Computed values

AgBaF6 in R-3m; DFT (r2SCAN); nearest-neighbour Ag–F distance: 1.98 Å; nearest-neighbour Ba–F distance: 2.81 Å
O5S2Tb2Ti2 in I4/mmm; DFT (r2SCAN); elastic stiffness constant C11: 270 GPa; elastic stiffness constant C12: 91.2 GPa; elastic stiffness constant C13: 103 GPa; elastic stiffness constant C33: 188 GPa; elastic stiffness constant C44: 50.8 GPa; elastic stiffness constant C66: 115 GPa
F3Li3MoO3 in R3, +2% (0001) biaxial strain, out-of-plane dimension fixed; DFT-PBEsol; softest optical mode frequency at q = 0 (negative if unstable): 142.4 cm⁻¹; ⟨ε_∞⟩: 2.938; zero-frequency electronic refractive index (directional average): 1.714; birefringence (n_e − n_o): -0.133
Ga2Li2O3Te in C2; hybrid DFT (HSE06); enthalpy of formation: -1.67 eV/atom